Simulation summary

formula & symmetry & functional & result & expt. \\
\hline
monoclinic CoSi$_{2}$O$_{6}$ & C2, no. 5 & r2SCAN+U & ρ 2.87 g/cm3 & - \\
tetragonal Cr$_{2}$NiO$_{4}$ & - & HSE06 & calculated E$_{g}$ 3.2 eV & Cr2NiO4 (spinel, Fd-3m): optical gap = 1.8 eV (ceramic, 298 K, direct-transition plot, UV-Vis absorption) \\